Simulation summary

## Y₂ZrZn₃ (space group #12)
HSE06 results
unit-cell volume (12 atoms): 256.5 Å³

## SrCaAg₄Ge₂S₈ (space group #16)
vdW-DF2 results
remark: doubtful: it relaxed to a cell whose proportions differ from the given one's by over 8%
unit cell volume: 400.6 Å³
number of formula units Z: 1

## Hf₄Ta₄Ga₃Si (space group #3)
GGA-PBEsol results
cell volume V: 209.2 Å³
number of atoms in the cell: 12
volume per atom: 17.43 Å³

## BaSr2La2ThTe6 (space group P-4m2)
r2SCAN+rVV10 results
unit cell volume: 844.8 Å³
number of formula units Z: 2

## Cs2NbOCl5 (space group I4mm)
r2SCAN+D3(BJ) results
unit cell volume: 528.3 Å³
number of formula units Z: 2

## YP (space group #225)
GGA-PBEsol results
unit-cell volume (Z = 4): 175.9 Å³

## ZrRu₂Zn (space group #225)
r²SCAN results
unit cell volume: 244.3 Å³
number of atoms in the cell: 16

## Sc₂Si₃N₄O₃ (space group #113)
GGA-PBEsol results
conventional cell volume: 261.1 Å³
number of atoms in the cell: 24

## omeiite (OsAs₂) (space group #58)
GGA-PBEsol results
unit cell volume: 101.4 Å³
number of atoms in the cell: 6

## Mg4TeSe2S (space group P-4m2)
vdW-DF3-opt2 results
unit-cell volume: 216.4 Å³
number of formula units Z: 1
volume per atom: 27.05 Å³

## CsGeSbI₆ (space group #162)
GGA-PBEsol results
cell volume V (18 atoms): 805.1 Å³
volume per atom: 44.73 Å³

## Cs₃PS₃ (space group #160)
HSE06 results
unit-cell volume (hexagonal axes, 21 atoms): 745.6 Å³

## In₂PAs (space group #31)
GGA-PBE results
unit-cell volume: 223.1 Å³
number of formula units Z: 2

## ZrPtS₄ (space group #10)
PBE+D3(BJ) results
unit cell volume (6 atoms): 118.1 Å³

## PdAl (space group #62)
AM05 results
unit-cell volume (8 atoms): 113.8 Å³

## Cs2ScAgCl6 (space group Fm-3m)
PET-MAD-S 1.6 (machine-learned potential) results
volume of the unit cell: 1150 Å³
number of formula units Z: 4

## In₇AlSb₈ (space group #216)
LDA results
volume of the unit cell (64 atoms): 2114 Å³

## Cs₂PbSi (space group #112)
r²SCAN results
cell volume V (64 atoms): 2909 Å³

## Cs2Mg2KTlTe4 (space group Cm)
r²SCAN results
cell volume (Z = 2): 840.2 Å³

## FeSb₂Se₄ (space group #12)
r2SCAN+rVV10 results
unit cell volume (Z = 4): 711.2 Å³
volume per atom: 25.40 Å³

## Hg₃PAs (space group #187)
optB88-vdW results
conventional cell volume: 139.4 Å³
number of atoms in the cell: 5
volume per atom: 27.87 Å³

## V₂Ga₂C (space group #194)
r²SCAN results
conventional cell volume: 130.9 Å³
number of atoms in the cell: 10

## ZrIrNiSi₂ (space group #119)
HISS results
cell volume (Z = 2): 142.0 Å³

## Si₄CGe₃ (space group #156)
GGA-PBEsol results
unit cell volume (8 atoms): 146.4 Å³
volume per atom: 18.30 Å³

## Tl₃SeI (space group #107)
r2SCAN+rVV10 results
cell volume V (10 atoms): 320.7 Å³

## Cs4Pb4I9Br3 (space group Pm)
PET-MAD-S 1.6 (machine-learned potential) results
unit cell volume (20 atoms): 885.9 Å³

## Mg2YAg3 (space group P4/mmm)
optB88-vdW results
conventional cell volume: 120.2 Å³
number of atoms in the cell: 6
volume per atom: 20.04 Å³

## La₂ReO₅(CN) (space group #6)
r2SCAN+rVV10 results
unit cell volume (10 atoms): 141.0 Å³

## CdRhNiPb (space group #216)
SevenNet-0 (machine-learned potential) results
cell volume: 277.0 Å³
number of atoms in the cell: 16

## Pd₁₂Ga₃Sn (space group #123)
r²SCAN results
unit cell volume (16 atoms): 240.0 Å³
volume per atom: 15.00 Å³

## white tin (Sn)
PET-OMat-S (machine-learned potential) results
unit cell volume (4 atoms): 113.8 Å³

## CaBe2Sb2 (space group P-3m1)
r2SCAN+rVV10 results
unit-cell volume (Z = 1): 109.7 Å³